{"compound": "hexagonal diamond Si", "space_group": "P63/mmc", "system": "+2.25% shear strain between [1-100] and [11-20]", "method": "RPBE", "strain energy per atom [meV/atom]": 2.165, "shearing stress [GPa]": 1.487}